Computed values

* Ba₂Pd₆GeSb [C2/m, No. 12]: DFT-r2SCAN electrons per atom (filled shells, Ge 4p) 3.0, band centre from the Fermi level (filled shells, Ge 4p) -3.21 eV, electrons per atom (filled shells, Sb 5s) 1.6, band centre from the Fermi level (filled shells, Sb 5s) -10.10 eV, electrons per atom (filled shells, Sb 5p) 3.8, band centre from the Fermi level (filled shells, Sb 5p) -3.26 eV
* Ni₅Rh₆Pt [Cmmm, No. 65]: DFT-r2SCAN resistivity times mean free path along worst axis 6.72 ×10⁻¹⁶ Ω m², spin polarisation of current 1 %
* amorphous Ta50Bi45Ge5 oxide: r2SCAN+rVV10 (remark: a learned potential made the glass) harmonic heat capacity (100 K) 0.131 J/(g K), harmonic heat capacity (150 K) 0.180 J/(g K), harmonic heat capacity (200 K) 0.217 J/(g K), harmonic heat capacity (250 K) 0.245 J/(g K), harmonic heat capacity (300 K) 0.266 J/(g K), harmonic heat capacity (400 K) 0.292 J/(g K)
* AgCdGaTe₃ [Cm, No. 8]: DFT-r2SCAN density 5.77 g/cm³, energy above competing phases 22 meV/atom, cohesive energy 2.66 eV/atom